Computed values

V2CdBr6, titanium on the vanadium site in a sheet, 1/10 substitution
functional: r2SCAN
net μ_spin per cell: 29 Bohr magnetons
largest atomic spin magnetic moment: 2.714 Bohr magnetons

SrLa2O4 [#227], phosphorus on the oxygen site, 1/16 substitution
functional: PBEsol+SOC
net μ_spin per cell: 0.998 Bohr magnetons
largest atomic spin magnetic moment: 0.307 Bohr magnetons
largest absolute orbital contribution to an atom's magnetic moment: 0.007 Bohr magnetons

Ba6Ni5O15 [#155], arsenic on the nickel site (site 2 of 3), 1/5 substitution
functional: r2SCAN
net μ_spin per cell: 3 Bohr magnetons
largest atomic spin magnetic moment: 1.605 Bohr magnetons

K2FeO6I [Fm-3m], neutral He interstitial, 40-atom cell
functional: PBEsol
remark: not the ground state; doubtful: the moment doesn't fit the electron count, so bands are partly filled on this k-mesh
net μ_spin per cell: 19.78 Bohr magnetons
largest atomic spin magnetic moment: 3.782 Bohr magnetons

M-fergusonite LuNbO4, bromine on the oxygen site (4-fold site), 1/16 substitution
functional: r2SCAN
net μ_spin per cell: 1 Bohr magnetons
largest atomic spin magnetic moment: 0.447 Bohr magnetons

pyrochlore La2Sn2O7, iron on the tin site, 1/8 substitution
functional: r2SCAN
net μ_spin per cell: 4 Bohr magnetons
largest atomic spin magnetic moment: 3.395 Bohr magnetons

Ba3Fe2O5Br2 [#199], nitrogen on the oxygen site (4-fold site), 1/10 substitution
functional: PBEsol+SOC
remark: not the ground state
net μ_spin per cell: 14.98 Bohr magnetons
largest atomic spin magnetic moment: 3.709 Bohr magnetons
largest absolute orbital contribution to an atom's magnetic moment: 0.038 Bohr magnetons

Hf2MoO6 [C2/m], V substituting for Hf, 12.5% V
functional: EV93
remark: doubtful
net μ_spin per cell: 5 Bohr magnetons
largest atomic spin magnetic moment: 1.720 Bohr magnetons

rutile (TiO2), rhenium on the titanium site, 1/16 substitution
functional: PBEsol
remark: doubtful: the cell isn't fully relaxed
net μ_spin per cell: 2.995 Bohr magnetons
largest atomic spin magnetic moment: 1.224 Bohr magnetons

ilmenite-type CuVO3 [#148], iron on the vanadium site, 1/8 substitution
functional: r2SCAN-L
net μ_spin per cell: 3 Bohr magnetons
largest atomic spin magnetic moment: 3.689 Bohr magnetons

K7NbAs4 [#31], strontium on the potassium site (3-fold site), 1/14 substitution
functional: r2SCAN+D3(BJ)-ATM
net μ_spin per cell: 1 Bohr magnetons
largest atomic spin magnetic moment: 0.153 Bohr magnetons

AgBC4N4 [#215], cobalt on the silver site, 1/4 substitution
functional: r2SCAN
net μ_spin per cell: 2 Bohr magnetons
largest atomic spin magnetic moment: 1.986 Bohr magnetons

Na2H4AlO4Cl [#129], neutral sodium antisite on the aluminum site, 48 atoms/cell
functional: r2SCAN+D4
net μ_spin per cell: 2 Bohr magnetons
largest atomic spin magnetic moment: 0.190 Bohr magnetons

In3Se2S [#156], neutral indium antisite on the selenium site (site 4 of 4), 48 atoms/cell
functional: HSE06+D3(BJ)
remark: doubtful
net μ_spin per cell: 1 Bohr magnetons

w-BN, platinum on the boron site, 1/24 substitution
functional: r2SCAN
net μ_spin per cell: 0.999 Bohr magnetons
largest atomic spin magnetic moment: 0.451 Bohr magnetons

MgMoN2 [P63/mmc], Y substituting for Mg, 1 in 8
functional: r2SCAN+rVV10
remark: doubtful: the moment doesn't fit the electron count, so bands are partly filled on this k-mesh
net μ_spin per cell: 0.874 Bohr magnetons
largest atomic spin magnetic moment: 0.074 Bohr magnetons

MgMn2O8, W substituting for Mn in a sheet, 1 in 6
functional: PBEsol
net μ_spin per cell: 1 Bohr magnetons